Compound; Symmetry; Theory; Result
LaY3Lu4O12; Pm; PBEsol; unit cell volume (Z = 1) 271.2 Å³
aluminium antimonate; #109; r²SCAN; "unit cell volume 245.3 Å³; number of formula units Z 4"
zircon-type hafnium(IV) silicate; -; PBEsol; "unit cell volume 260.6 Å³; number of formula units Z 4; volume per atom 10.86 Å³"
SnO2; P42/nmc; rigid-ion Morse (force field); "unit cell volume 70.58 Å³; number of atoms in the cell 6; volume per atom 11.76 Å³"